Computed values

Calculations on Ca2Pd2Cu4P5 (calcium palladium copper phosphide) (space group I4/mmm, #139) with r2SCAN yield a plasma frequency of 3.76 eV, an RMS Fermi velocity of 5.64 ×10⁵ m/s, a λ × ρ0 of 20.2 ×10⁻¹⁶ Ω m², a lowest free-carrier plasma energy of 3.54 eV, a maximum plasma frequency of 3.87 eV and a product of bulk resistivity and mean free path (ρ0λ) along the optimal axis of 19.1 ×10⁻¹⁶ Ω m².
With r2SCAN, we obtain for the Rb-Mg-Bi compound RbMg4Bi3 (space group P4/mmm, #123) an average electron effective mass of 0.38 m_0.
With r2SCAN, we obtain for Be2TeS (space group I-42d) a bulk-to-shear modulus ratio of 1.38, a speed of sound (longitudinal) of 6.03 km s⁻¹, a transverse speed of sound of 3.66 km s⁻¹, a Debye sound velocity vD of 4.04 km s⁻¹, a Debye characteristic temperature of 458 K and a theoretical minimum κL of 1.1 W/m·K.
With r2SCAN, we obtain for the Rh-Be-Ga compound Rh5BeGa4 (space group P4/mmm, #123) a cell volume per atom of 12.9 Å³/atom.